DFT results

formula, symmetry, method, remark, result
orthorhombic GaCuLa, Pnma, r²SCAN+rVV10, -, conventional cell volume (Z = 4) 245.2 Å³
orthorhombic ZnSiPSb, I2₁2₁2₁, HSE06 hybrid DFT, -, unit-cell volume (16 atoms) 368.9 Å³
tetragonal NiRuGe₂, P4/mmm, r2SCAN meta-GGA, -, volume of the conventional unit cell 52.47 Å³; number of atoms in the cell 4
cubic Al₃Ru, Pm3̄n, SCAN, -, volume of the unit cell (8 atoms) 114.0 Å³
trigonal ZnCdO₂, P3m1, PET-MAD-S 1.6 (machine-learned potential), -, unit cell volume 55.59 Å³; number of formula units Z 1
tetragonal Sn₄GeTe₅, I4, r2SCAN meta-GGA, -, conventional cell volume 633.2 Å³; number of formula units Z 2
monoclinic C₁₀H₁₂N₆O₂, P2₁/c, r²SCAN+rVV10, -, unit cell volume 531.6 Å³; number of atoms in the cell 60
rhombohedral Hg₄MgS₃Te₂, R3m, DFT (PBEsol), -, "unit-cell volume (hexagonal axes, 30 atoms) 856.3 Å³"
rhombohedral CrAlO₂, R3̄m, HSE06 hybrid DFT, -, unit-cell volume (hexagonal axes) 125.5 Å³; number of atoms in the cell 12
monoclinic Sn₂Mg₂SiO₈, C2/m, PBEsol+D3(BJ), -, volume of the unit cell (Z = 2) 292.8 Å³
L12 PdCu3, Pm-3m, r²SCAN+SOC, -, unit cell volume (Z = 1) 49.51 Å³; volume per atom 12.38 Å³
Au7Ag3Sn2Bi3, P3m1, DFT (PBE), -, unit cell volume 357.0 Å³; number of formula units Z 1; volume per atom 23.80 Å³
hexagonal LiIO₃, -, r2SCAN meta-GGA, -, volume of the unit cell 131.8 Å³; number of atoms in the cell 10
trigonal NiCoRuSi₆, P3m1, MACE-MPA-0 (machine-learned potential), -, cell volume (9 atoms) 124.3 Å³; volume per atom 13.82 Å³
hexagonal In₂CaAs₂, P6₃/mmc, DFT (PBEsol), -, unit cell volume (Z = 2) 262.5 Å³
tetragonal LuLiCs₂I₆, I4/mmm, r2SCAN meta-GGA, -, volume of the conventional unit cell 846.9 Å³; number of formula units Z 2
orthorhombic CdAgNaCl₄, Imma, r²SCAN+rVV10, -, cell volume 687.7 Å³; number of formula units Z 4
cubic GaAu₂Fe, Fm3̄m, PET-OMat-S (machine-learned potential), not the ground state, cell volume 258.2 Å³; number of formula units Z 4
cubic AuPd₇, Fm3̄m, HISS+SOC, -, unit cell volume (Z = 4) 487.5 Å³
monoclinic Sn₃C₄, C2/m, DFT (PBEsol), -, conventional cell volume (28 atoms) 405.7 Å³
tetragonal Al₄Ru₅W, P4/mmm, PET-OMat-S (machine-learned potential), -, unit-cell volume 138.8 Å³; number of formula units Z 1
rhombohedral LuI₃, R3̄, r²SCAN+D4, -, unit-cell volume (hexagonal axes) 1002 Å³; number of formula units Z 6
wurtzite ZnO, P6₃mc, DFT (PBE), -, volume of the conventional unit cell 49.64 Å³; number of atoms in the cell 4
trigonal BAl₇N₈, P3m1, DFT (PBEsol), -, unit cell volume 158.9 Å³; number of atoms in the cell 16
Na8Se3O, Pm-3m, DFT (PBEsol), -, cell volume V (12 atoms) 273.2 Å³
tetragonal In₂AgKS₄, I4̄, DFT (PBE), -, cell volume V 448.0 Å³; number of formula units Z 2
tetragonal Ga₂TeSe₂, I4₁md, r²SCAN+rVV10, -, cell volume V 565.4 Å³; number of atoms in the cell 20
cubic Pt₇Ru, Fm3̄m, r2SCAN meta-GGA, -, volume of the unit cell 482.1 Å³; number of formula units Z 4; volume per atom 15.07 Å³
Li2AgIn, F-43m, DFT-LDA, -, volume of the conventional unit cell (16 atoms) 259.0 Å³
monoclinic PtTaTe₄, P2/m, PBE+D3(BJ), -, conventional cell volume 156.0 Å³; number of formula units Z 1
NaAlTe2, I-42d, r²SCAN+rVV10, -, unit cell volume 527.4 Å³; number of atoms in the cell 16
Sc2ZrC2, R-3m, r²SCAN+rVV10, -, unit-cell volume (hexagonal axes) 242.1 Å³; number of atoms in the cell 15; volume per atom 16.14 Å³